Computed values

DFT-HSE06 predicts that ZnGa2SiAs4 (I-42m) (+2% biaxial strain in the (100) plane) has a computed smallest valence-to-conduction band gap at the same k-point of 1.343 eV, an E_strained − E_unstrained of 6.729 meV atom⁻¹ and an average of the two in-plane principal stresses (tension taken as positive) of 2.357 GPa. HSE06+SOC predicts that CuPt-ordered GaAlAs2 (R3m) has a thermopower S (undoped, T = 900 K) of -499 μV K⁻¹.